Computed values

r²SCAN predicts that SrMgPd2In4 (Amm2) has an interband ε2 (0.5 eV) of 47, an interband ε2 (0.75 eV) of 53, an interband ε2 (1 eV) of 38, an interband ε2 (1.25 eV) of 35, an interband ε2 (1.5 eV) of 28 and an interband ε2 (2 eV) of 18.